DFT results

Compound & Space group & System & Method & Remark & Result \\
\hline
double perovskite La₂ZnPtO₆ & - & Li substitutional on Zn (LiZn) & r2SCAN with HSE06 band edges & further charges may be stable & FWHM at 300 K of the luminescence from electron capture by a centre of charge 0 0.51 eV \\
zirconium(IV) fluoride & P2₁/c, #14 & Cl substitutional on F (ClF), atomic position 4e: 0.14, 0.66, 0.52 & r2SCAN with HSE06 band edges & further charges may be stable & FWHM at 300 K of the luminescence from electron capture by a centre of charge +1 0.90 eV \\
silver gallium germanium sulfide & I-4, #82 & Ge on the Ga site (GeGa) & r2SCAN with HSE06 band edges & - & photoluminescence linewidth at 300 K for recombination of a valence-band hole with the defect in charge state 0 0.46 eV \\
Ta9VO25 & I-4 & Fe on Ta's site, site 8g at 0.12 0.68 1.0 & r2SCAN with HSE06 band edges & further charges may be stable & FWHM at 300 K of the luminescence from electron capture by a centre of charge -1 0.80 eV \\
B-Nb2O5 & C2/c & Si on Nb's site & r2SCAN with HSE06 band edges & - & FWHM at 300 K of the luminescence from electron capture by a centre of charge 0 0.59 eV \\
ordered PbZr₀.₅Ti₀.₅O₃ & P4mm, #99 & Pb on the Zr site (PbZr) & r2SCAN with HSE06 band edges & - & photoluminescence linewidth at 300 K for recombination of a valence-band hole with the defect in charge state -2 0.60 eV \\
La₄Si₂O₇Se₃ & I4₁/amd, #141 & La-site vacancy (VLa), 16h position, fractional coordinates 0, 0.01, 0.33 & r2SCAN with HSE06 band edges & further charges may be stable & FWHM at 300 K of the luminescence from electron capture by a centre of charge -2 0.43 eV \\
elemental silicon & - & substitutional Y (YSi) & r2SCAN with HSE06 band edges & - & photoluminescence linewidth at 300 K for recombination of a valence-band hole with the defect in charge state -1 0.26 eV \\